Computed values

* Sn2PbSi2 (tin lead silicide) [R3m]: PW91 unit cell volume (hexagonal axes, Z = 6) 938.8 Å³, volume per atom 31.29 Å³
* ordered W0.125Mo0.875N [Cm]: MACE-MPA-0 (machine-learned potential) (remark: doubtful) unit cell volume (32 atoms) 318.1 Å³
* Cd2Au2O7 (cadmium gold oxide) [Fd-3m]: r2SCANh unit cell volume (Z = 8) 1058 Å³, volume per atom 12.02 Å³
* TiB [Pnma]: rVV10 unit cell volume 85.60 Å³, number of atoms in the cell 8, volume per atom 10.70 Å³
* hcp ruthenium metal [P63/mmc]: PET-OMat-S (machine-learned potential) unit cell volume 27.54 Å³, number of atoms in the cell 2
* InAlSe2 (indium aluminum selenide) [C2/m]: r2SCAN meta-GGA unit cell volume 468.8 Å³, number of formula units Z 4
* platinum(II) sulfate (PtSO4) [I-4]: MACE-MPA-0 (machine-learned potential) unit cell volume 162.3 Å³, number of formula units Z 2
* S [P21/c]: r2SCAN+D3(BJ) unit cell volume 681.1 Å³, number of atoms in the cell 28
* Cs2KRuCl6 (cesium potassium ruthenium chloride) [Fm-3m]: r2SCAN+rVV10 unit cell volume 1181 Å³, number of atoms in the cell 40
* A15 V3Ir [Pm-3n]: DFT-LDA unit cell volume 103.3 Å³, number of formula units Z 2
* TaB [Cmcm]: DFT (PBEsol) unit cell volume (Z = 4) 88.95 Å³
* rhombohedral strontium uranate: r2SCAN meta-GGA unit cell volume (hexagonal axes, Z = 3) 247.0 Å³
* Mn-Fe-Sn compound MnFe2Sn3 [Cmmm]: r2SCAN meta-GGA unit cell volume 225.3 Å³, number of atoms in the cell 12
* RbO (rubidium oxide) [Immm]: r2SCAN meta-GGA unit cell volume (8 atoms) 177.4 Å³
* Pt-Ag compound Pt8Ag [I4/mmm]: GFN1-xTB (tight binding) unit cell volume (18 atoms) 313.3 Å³, volume per atom 17.41 Å³
* KO3Br [R3m]: r2SCAN meta-GGA unit cell volume (hexagonal axes, Z = 3) 251.7 Å³
* Co-Cu-Ga compound CoCuGa2 [I-4m2]: SCAN+rVV10 unit cell volume (8 atoms) 96.67 Å³
* Li2Fe2MoO5 (lithium iron molybdenum oxide) [Cm]: r2SCAN+U unit cell volume (Z = 2) 195.4 Å³
* Cs2Pb2I3Br3 [Pmc21]: HSE06 hybrid DFT unit cell volume 879.4 Å³, number of formula units Z 2
* Li-Mg-Al compound LiMgAl4 [F-43m]: MACE-MPA-0 (machine-learned potential) unit cell volume 446.9 Å³, number of formula units Z 4
* Y6Ag4Hg3O14 [P63/m]: r2SCAN meta-GGA unit cell volume (Z = 2) 939.1 Å³
* RuCuAl3 [I4mm]: MACE-MPA-0 (machine-learned potential) unit cell volume (10 atoms) 135.9 Å³
* Pt-Cd-Al compound Pt6CdAl [P4/mmm]: DFT (PBEsol) unit cell volume (Z = 1) 121.2 Å³, volume per atom 15.15 Å³
* BaSrSb2O4Cl2 [Amm2]: MACE-MPA-0+D3(BJ) (machine-learned potential) unit cell volume 398.4 Å³, number of formula units Z 2
* Sr-Pt-Zn compound Sr2Pt3Zn6 [P-62m]: r2SCAN meta-GGA unit cell volume 216.1 Å³, number of formula units Z 1
* GaAl4N5 (gallium aluminum nitride) [I-4]: r2SCAN meta-GGA unit cell volume 212.2 Å³, number of formula units Z 2, volume per atom 10.61 Å³
* GeBi2Sb2Te7 [P-3m1]: rev-vdW-DF2 unit cell volume (Z = 1) 390.7 Å³, volume per atom 32.56 Å³
* Zr4CuAl [P4/mmm]: DFT (PBEsol) unit cell volume 115.9 Å³, number of formula units Z 1
* Mg-Pt compound Mg3Pt7 [C2/m]: DFT (PBEsol) unit cell volume (20 atoms) 301.9 Å³, volume per atom 15.10 Å³
* Si6GeC5 [P31m]: MACE-MPA-0 (machine-learned potential) unit cell volume (Z = 1) 146.5 Å³, volume per atom 12.21 Å³
* SiGe3O8 [Immm]: DFT (PBE) unit cell volume 223.4 Å³, number of formula units Z 2, volume per atom 9.309 Å³
* GeSi5 [C222]: DFT (PBEsol) unit cell volume (24 atoms) 490.8 Å³